Computed values

r2SCAN gives Ta (P-42₁m, #113) a thermal expansion coefficient along the a axis at 300 K of 3.9 ×10⁻⁶ K⁻¹, an αb (300 K) of 3.9 ×10⁻⁶ K⁻¹ and an axial thermal expansivity αc at 300 K of 8.2 ×10⁻⁶ K⁻¹. When Ta (β, P-421m) is measured, the linear thermal expansion coefficient is 6 10⁻⁶/K (film). HSE06 gives Cl₄CoNO₃Rb₃ (Pnma, #62) a clamped-ion dielectric permittivity ε(∞) of 2.39, a n of 1.54, a linear birefringence of 0.042, a reflectance R (hν < Eg) of 0.046 and a high-frequency polarizability α∞ of 22.4 Å³ per formula unit.